DFT results

cubic scandium sesquioxide, zirconium–vacancy defect pair (Zr_Sc–Va_Sc) / DFT-r2SCAN / metastable acceptor level (0/−1) above E_v: 0.65 eV / metastable double acceptor level (−1/−2) above E_v: 0.60 eV